We ran PBEsol on B2 NiAl (space group Pm-3m) and found that its conventional cell volume (Z = 1) is 23.44 Å³.